rock-salt SrO in Fm-3m by revTPSS → Γ-point TO mode frequency 206 cm^-1 [measured: zone-centre TO phonon 227 cm⁻¹]
ceria (CeO₂) in Fm3̄m by HSE → Γ-point TO mode frequency 266 cm^-1 [measured: zone-centre TO phonon 275 cm⁻¹ (fluorite)]